Computed values

Formula & Symmetry & Theory & Result \\
\hline
monoclinic CoNiAl2 & P2_1 & r²SCAN & unit cell volume 95.16 Å³; number of formula units Z 2; volume per atom 11.89 Å³ \\
orthorhombic MgB2Ge2 & Pnnm & MACE-MPA-0 (machine-learned potential) & cell volume V 148.3 Å³; number of formula units Z 2; volume per atom 14.83 Å³ \\
tetragonal Sr2HfTiO6 & I4/m & GGA-PBE & conventional cell volume 261.3 Å³; number of formula units Z 2 \\
orthorhombic DyCrO3 & - & PBE+U & volume of the unit cell (20 atoms) 227.2 Å³; volume per atom 11.36 Å³ \\
hexagonal CaPt3Al2 & P6/mmm & r²SCAN & unit-cell volume (Z = 1) 105.7 Å³; volume per atom 17.62 Å³ \\
cubic LaCu4In & F-43m & vdW-DF3-opt1 & unit-cell volume (Z = 4) 390.3 Å³ \\
tetragonal Pt2NBr & P-4m2 & GGA-PBEsol & unit cell volume (4 atoms) 64.55 Å³; volume per atom 16.14 Å³ \\
cubic BaSrTiNbO6 & F-43m & GGA-PBEsol & volume of the unit cell 511.2 Å³; number of formula units Z 4 \\